NaPd2 in Fd-3m, #227
functional: r2SCAN
volume per atom: 17.7 Å³/atom

Fe2InSnO6 in P1
functional: r2SCAN+U
elastic tensor component C11: 299 GPa
elastic tensor component C12: 163 GPa
elastic tensor component C13: 130 GPa
elastic tensor component C22: 294 GPa
elastic tensor component C23: 123 GPa
elastic tensor component C33: 245 GPa

Ag2Al3 in Immm, #71
functional: r2SCAN
modulus of rigidity: 28.7 GPa
elastic modulus: 78.5 GPa
Poisson coefficient: 0.37
ρ_calc: 6.03 g/cc
bulk modulus: 99.6 GPa
universal anisotropy index A^U: 1.3

La2NiCu3Si4 in P-4m2
functional: r2SCAN
remark: metallic, and in good metals electrons carry most of the heat
K/G: 1.62
speed of sound (longitudinal): 5.83 km/s
transverse elastic wave velocity v_t: 3.40 km/s
mean acoustic wave velocity: 3.77 km/s
Debye temperature T_D: 438 K
κ_L,min: 1.1 W/m-K

Bi2Mo3O12 (dibismuth trimolybdenum dodecaoxide) in P21/c, #14, interstitial Bi, growth conditions most conducive to defect formation
functional: r2SCAN with HSE06 band edges
remark: further charges may be stable
defect formation energy E^f for a mid-gap Fermi level: -0.81 eV

Y6C2PTe3 in C2/m, #12
functional: r2SCAN
elastic tensor component C44: 60.7 GPa
elastic tensor component C55: 61.8 GPa
elastic tensor component C66: 58.1 GPa
elastic tensor component C15: -12.9 GPa
elastic tensor component C25: 13.5 GPa
elastic tensor component C35: 0.4 GPa

CaPb3I8 in R-3m, #166
functional: r2SCAN+rVV10
ΔE_f: -1.01 eV/atom

RbGdBeSe3 in Cmcm, #63
functional: r2SCAN+rVV10
volume per atom: 27.5 Å³/atom

β-beryllium oxide, at a temperature of 600 K
functional: r2SCAN
upper cut-off frequency enclosing 50% of the integrated spectral thermal conductivity κ(ω): 280 cm-1
upper cut-off frequency enclosing 90% of the integrated spectral thermal conductivity κ(ω): 502 cm-1

PdGe (palladium monogermanide) in P4/nmm, #129
functional: PBEsol
ΔE_f: -0.46 eV/atom

pyrochlore lutetium pyrogermanate in Fd-3m, #227, p-type carriers
functional: r2SCAN + SOC
thermoelectric power at 300 K and a carrier density of 1e+18 cm⁻³: 755 uV/K
thermoelectric power at 300 K and a carrier density of 1e+19 cm⁻³: 557 uV/K
thermoelectric power at 300 K and a carrier density of 1e+20 cm⁻³: 359 uV/K
thermoelectric power at 300 K and a carrier density of 1e+21 cm⁻³: 169 uV/K

Co2HfGe in Fm-3m
functional: r2SCAN
mean atoms-in-molecules (AIM) charge on Co: -0.51 e
mean atoms-in-molecules (AIM) charge on Hf: 1.48 e
mean atoms-in-molecules (AIM) charge on Ge: -0.45 e

ScAuZn in P-6m2, #187
functional: r2SCAN
interband ε_2 at 0.5 eV: 85
interband ε_2 at 0.75 eV: 67
interband ε_2 at 1 eV: 30
interband ε_2 at 1.25 eV: 17
interband ε_2 at 1.5 eV: 14
interband ε_2 at 2 eV: 13

CeTbAgS4 in Imma, #74
functional: r2SCAN+rVV10
c-axis hole mass m_h,c: 1.4 m₀
hole effective mass along b: 1.8 m₀
a-axis hole effective mass: 2.2 m₀

Sr4As in Pm-3m
functional: HSE06
lowest optical phonon frequency at Γ (imaginary shown as negative): 51.06 cm-1

RhTi6S12 in C2/m, #12
functional: r2SCAN
elastic tensor component C11: 99.4 GPa
elastic tensor component C12: 27.7 GPa
elastic tensor component C13: 40.7 GPa
elastic tensor component C22: 163 GPa
elastic tensor component C23: 41.3 GPa
elastic tensor component C33: 128 GPa

TaV3Ni4 in Pmm2
functional: r2SCAN
density of states within about 0.2 eV of the Fermi energy: 0.712 states/eV per atom

Li2PoBr6 in P-31m, #162
functional: HSE06
calculated minimum direct band gap: 3.48 eV
calculated energy gap including spin-orbit interaction: 2.16 eV
calculated direct band gap with SOC: 2.16 eV

melt-quenched amorphous Si9H (2.199 g/cc)
functional: r2SCAN with HSE06's shift
remark: a learned potential made the glass; this method failed a lab check: refractive index
index of refraction (n) for 633 nm light: 4.131

LaYZn2As2O2 in P4mm, #99, Y vacancy, growth conditions most conducive to defect formation
functional: r2SCAN with HSE06 band edges
defect formation energy at the valence band maximum (q = 0): 4.74 eV
defect formation energy at the valence band maximum (q = -1): 4.75 eV
defect formation energy at the valence band maximum (q = -2): 4.81 eV
defect formation energy at the valence band maximum (q = -3): 4.94 eV

NaLiCa4Sb2O2 in I4/mmm, #139, (114)-oriented surface
functional: r2SCAN+rVV10
γ_surf: 1.11 J m⁻²

AlCl3 in C2/m, electrons
functional: HSE06 + SOC
largest ratio of power factor to scattering time at 300 K: 9.8 ×10¹⁰ W/(m K² s)
largest ratio of power factor to scattering time at 600 K: 25 ×10¹⁰ W/(m K² s)
largest ratio of power factor to scattering time at 900 K: 35 ×10¹⁰ W/(m K² s)

C8H16CuN4O2 in P-1, #2
functional: HSE06
calculated minimum direct band gap: 3.57 eV

MnAlCr2Se6 in R3, #146
functional: r2SCAN
modulus of rigidity: 30.7 GPa
elastic modulus: 81.6 GPa
Poisson coefficient: 0.33
ρ_calc: 5.35 g/cc
bulk modulus: 78.9 GPa
universal anisotropy index A^U: 0.47